Computed values

Crystal	Space group	Case	Functional	Remark	Result
InFe4Ti	F-43m, no. 216	(111) biaxial strain, ε_∥ = +2.4%, ε_⊥ = 0	LDA	doubtful	magnetic moment 1.0 Bohr magnetons per atom
ordered In0.2Al0.8Sb	Imm2, no. 44	+1.5% isotropic strain within the (001) plane	r2SCAN	-	longest In–X distance (X = first-shell neighbor) 2.841 Å; lattice strain perpendicular to the (001) planes -1.464 %
ScBr2I	P6_3/mmc, no. 194	same cell size and shape as TlBr2I	MACE-MPA-0 (machine-learned potential)	-	frequency of the lowest Γ-point optical mode (negative values denote imaginary frequencies) -155.8 1/cm
AlGa8	I4/mmm, no. 139	-	r2SCAN	-	4s orbital population per Ga atom (occupied states) 1.2; centre of gravity of the occupied Ga 4s states with respect to the Fermi energy -5.27 eV; 4p orbital population per Ga atom (occupied states) 1.8; centre of gravity of the occupied Ga 4p states with respect to the Fermi energy -4.40 eV; 3p orbital population per Al atom (occupied states) 1.8; centre of gravity of the occupied Al 3p states with respect to the Fermi energy -4.55 eV
SnPaN	P4/nmm, no. 129	-	r2SCAN	-	average interband ε₂ between 800 and 2500 nm 23
Al2W3V3	R32, no. 155	-	r2SCAN	-	Drude plasma energy ħΩ_p 2.46 eV; rms band velocity at the Fermi level 2.06 ×10⁵ m/s; ρ_0 × λ 18.2 ×10⁻¹⁶ Ω m²; ω_p,min 2.43 eV; Drude plasma energy (maximum over directions) 2.51 eV; resistivity scaling figure of merit ρλ for the best axis 17.0 ×10⁻¹⁶ Ω m²
SrMnO2Cl	Cmcm	-	r2SCAN+U	-	effective hole mass along the crystallographic c axis 1.9 mₑ; hole effective mass along a 33 mₑ
Mg3CaSiN4	I4_1/a, no. 88	Al incorporated on the Mg sublattice, on the 16f position with (x, y, z) = (0.03, 0.09, 0.56)	r2SCAN with HSE06 band edges	-	number of unpaired spins in charge state +1 0.00; number of unpaired spins in charge state 0 1
CdSiAsP	Cc	As vacancy, in the growth that favours it most	r2SCAN with HSE06 band edges	-	formation energy in the +3 charge state with the Fermi level at the valence band maximum 1.78 eV; formation energy in the +2 charge state with the Fermi level at the valence band maximum 1.81 eV; formation energy in the +1 charge state with the Fermi level at the valence band maximum 1.92 eV; formation energy in the 0 charge state with the Fermi level at the valence band maximum 2.55 eV; formation energy in the -1 charge state with the Fermi level at the valence band maximum 3.27 eV; formation energy in the -2 charge state with the Fermi level at the valence band maximum 4.96 eV
FeAgCaF6	P4_2nm, no. 102	-	HSE06	-	computed band gap 3.5 eV
Ag2PtMg6	P-3m1, no. 164	-	r2SCAN	-	elastic stiffness C11 119 GPa; elastic stiffness C12 48.1 GPa; elastic stiffness C13 23.6 GPa; elastic stiffness C33 120 GPa; elastic stiffness C44 21.0 GPa; elastic stiffness C14 -14.9 GPa
CrIn3Mg2S8	R-3m, no. 166	-	r2SCAN	-	5s orbital population per In atom (occupied states) 0.9; occupied In 5s band center relative to the valence band maximum -5.89 eV; 5p orbital population per In atom (occupied states) 1.6; 3d orbital population per Cr atom (occupied states) 4.6; occupied Cr 3d band center relative to the valence band maximum -1.75 eV; 3p orbital population per S atom (occupied states) 4.9
YLa3O6	R-3, no. 148	Y-on-La antisite	r2SCAN with HSE06 band edges	-	(+/0) defect level above the top of the valence band 0.65 eV; (+/0) defect level below the bottom of the conduction band 4.73 eV; (0/−) defect level above the top of the valence band 5.13 eV; (0/−) defect level below the bottom of the conduction band 0.26 eV
Au3V2Sb4	P6_3/mmc, no. 194	-	r2SCAN	-	magnetic polarization J 0.001 T; DOS spin polarization at E_F 2 %
Pu2Ir3Al	R-3m	-	r2SCAN	-	computed E_g (with SOC) 0.00 eV
ZnNi4Sc	F-43m, no. 216	-	r2SCAN	-	N(E) within ~0.2 eV of E_F 0.595 states/eV per atom; direction-averaged ω_p 4.041 eV; orientation-averaged ρλ product 11.68 10⁻¹⁶ Ω m²
Al3CuTi2	R-3m, no. 166	(11-20) biaxial strain, ε_∥ = +2.25%, ε_⊥ = 0	MACE-MPA-0 (machine-learned potential)	-	frequency of the lowest Γ-point optical mode (negative values denote imaginary frequencies) 79.99 1/cm
BaGeMoO5	C2/c, no. 15	-	HSE06	-	computed band gap 1.2 eV
stannous telluride	R-3m, no. 166	(0001) biaxial strain, ε_∥ = +1.5%, ε_⊥ = 0	optB88-vdW	-	E_strained − E_unstrained 3.740 meV atom⁻¹; average in-plane stress (tensile positive) 1.075 GPa
Ga5RuHf	P4/mmm, no. 123	-	PET-OMat-S (machine-learned potential)	-	frequency of the lowest Γ-point optical mode (negative values denote imaginary frequencies) 86.77 1/cm
Y2LiNaTe4	P2/m, no. 10	-	r2SCAN+rVV10	-	⟨q_Bader⟩(Na) 0.85 e; ⟨q_Bader⟩(Li) 0.91 e; ⟨q_Bader⟩(Y) 1.87 e; ⟨q_Bader⟩(Te) -1.38 e
CoC4H2O4·3H2O	Cc, no. 9	-	r2SCAN+rVV10	the magnetic order is undecided	site magnetic moment (max.) 2.59 Bohr magnetons; magnetic polarization J 0.20 T; energy of the lowest non-ferromagnetic order relative to the ferromagnetic state 0.0 meV per magnetic atom
HfMg14Y	Amm2, no. 38	-	r2SCAN	-	⟨V_Bader⟩(Y) 22.0 Å3; ⟨V_Bader⟩(Mg) 19.6 Å3; ⟨V_Bader⟩(Hf) 76.3 Å3
Y5SrS6	C2/m, no. 12	-	r2SCAN	-	enthalpy of formation -2.3 eV per atom
PaSr3Na2Se6	C2/m, no. 12	-	r2SCAN+rVV10	-	volume per atom 28 Å3/atom
Zr2CO	R-3m, no. 166	-	PBEsol	-	N(E) within ~0.2 eV of E_F 0.296 states/eV per atom; mean Fermi velocity ⟨v_F⟩ 6.702 10⁵ m/s; isotropic shear modulus μ (Hill approximation) 121.6 GPa; polycrystalline Young's modulus (Hill) 307.1 GPa; stiffness matrix element C11 390.4 GPa; stiffness matrix element C12 133.5 GPa
ordered Ga0.5Al0.5Sb	R3m, no. 160	vanadium incorporated on the Ga sublattice, under the most favorable growth conditions for the defect	r2SCAN+rVV10 with HSE06 band edges	-	formation energy for E_F in the middle of the band gap 1.47 eV
La3NaSiS7	P6_3, no. 173	-	r2SCAN	-	principal EFG component V_zz at the Na site 0.47 ×10²¹ V/m²; asymmetry parameter η of the Na EFG tensor 0.00; size of the Na NMR quadrupolar coupling C_Q 1.19 MHz; highest NQR transition frequency for Na 0.597 MHz; principal EFG component V_zz at the La site 7.85 ×10²¹ V/m²; asymmetry parameter η of the La EFG tensor 0.99
dimanganese arsenide	Pm, no. 6	-	r2SCAN	-	maximum ρλ over the transport axes 74.7 ×10⁻¹⁶ Ω m²
orthorhombic barium vanadium trisulfide	Cmc2_1, no. 36	-	r2SCAN and PBEsol+U	-	total (electronic + ionic) dielectric constant 22
CoFeZr4P2	Pm, no. 6	-	r2SCAN	-	3p orbital population per P atom (occupied states) 3.8; centre of gravity of the occupied P 3p states with respect to the Fermi energy -4.27 eV
YRhAu2	P4/mmm	-	r2SCAN	-	DOS at the Fermi level (SOC included) 0.14 per eV per atom